Calculated properties

With MS2, we obtain for tetragonal Be₅Se₂Te₃ (I4̄m2, no. 119) a volume of the conventional unit cell (20 atoms) of 400.9 Å³.